With r2SCAN, we obtain for La2MgZnS5 (Cmc21) (at 600 K) a lattice contribution to the thermal conductivity along a within one grain of size 100 nm of 1.5 W m-1 K-1, a lattice thermal conductivity κ_L of an individual 100 nm crystallite along the b axis of 0.95 W m-1 K-1 and a lattice contribution to the thermal conductivity along c within one grain of size 100 nm of 0.89 W m-1 K-1.
Calculations on FO2Sb (C2/c, monoclinic) (at a temperature of 300 K) with r2SCAN yield a lattice contribution to the thermal conductivity along a within one grain of size 100 nm of 11 W m-1 K-1, a lattice thermal conductivity κ_L of an individual 100 nm crystallite along the b axis of 11 W m-1 K-1 and a lattice contribution to the thermal conductivity along c within one grain of size 100 nm of 15 W m-1 K-1.
With r2SCAN, we obtain for SrRhRuO6 (strontium rhodium ruthenium oxide) (P312, trigonal) (at a temperature of 600 K) a lattice contribution to the thermal conductivity along a within one grain of size 100 nm of 3.1 W m-1 K-1, a lattice thermal conductivity κ_L of an individual 100 nm crystallite along the b axis of 3.1 W m-1 K-1 and a lattice contribution to the thermal conductivity along c within one grain of size 100 nm of 1.3 W m-1 K-1.
With r2SCAN, we obtain for CaYCuTeS2 (Cmcm) (at 600 K) a lattice contribution to the thermal conductivity along a within one grain of size 100 nm of 1.6 W m-1 K-1, a lattice thermal conductivity κ_L of an individual 100 nm crystallite along the b axis of 0.67 W m-1 K-1 and a lattice contribution to the thermal conductivity along c within one grain of size 100 nm of 1.4 W m-1 K-1.
With r2SCAN+rVV10, we obtain for MnPd2O6 (P-31m) (at 300 K) a lattice contribution to the thermal conductivity along a within one grain of size 100 nm of 63 W m-1 K-1, a lattice thermal conductivity κ_L of an individual 100 nm crystallite along the b axis of 63 W m-1 K-1 and a lattice contribution to the thermal conductivity along c within one grain of size 100 nm of 3.0 W m-1 K-1.
Calculations on GdBiO4 (gadolinium bismuth oxide) (P21/c, monoclinic) (at a temperature of 600 K) with r2SCAN yield a lattice contribution to the thermal conductivity along a within one grain of size 100 nm of 1.1 W m-1 K-1, a lattice thermal conductivity κ_L of an individual 100 nm crystallite along the b axis of 1.6 W m-1 K-1 and a lattice contribution to the thermal conductivity along c within one grain of size 100 nm of 1.7 W m-1 K-1.
Calculations on ErFMoO4 (P21/c, monoclinic) (at a temperature of 300 K) with r2SCAN yield a lattice contribution to the thermal conductivity along a within one grain of size 100 nm of 2.1 W m-1 K-1, a lattice thermal conductivity κ_L of an individual 100 nm crystallite along the b axis of 1.7 W m-1 K-1 and a lattice contribution to the thermal conductivity along c within one grain of size 100 nm of 2.3 W m-1 K-1.
With r2SCAN+rVV10, we obtain for LiCaBi intermetallic (Pnma, orthorhombic) (at a temperature of 600 K) a lattice contribution to the thermal conductivity along a within one grain of size 100 nm of 1.2 W m-1 K-1, a lattice thermal conductivity κ_L of an individual 100 nm crystallite along the b axis of 1.3 W m-1 K-1 and a lattice contribution to the thermal conductivity along c within one grain of size 100 nm of 0.99 W m-1 K-1.